First-principles data

r2SCAN+rVV10 run on YZnTe2 [Amm2] finished: ε1 at 633 nm = 11, imaginary part of the dielectric function at 633 nm = 6.7
r2SCAN meta-GGA run on tetragonal magnesium palladium platinum boride (Mg₂Pd₄Pt₂B) [#139] finished: ε1 at 633 nm = -11, imaginary part of the dielectric function at 633 nm = 23
r2SCAN meta-GGA run on tetragonal magnesium nickel silicide (MgNi₄Si₆) [#121] finished: ε1 at 633 nm = 2.1, imaginary part of the dielectric function at 633 nm = 12
r2SCAN meta-GGA run on Co2FeSi [P4/mmm] finished: ε1 at 633 nm = 9.4, imaginary part of the dielectric function at 633 nm = 18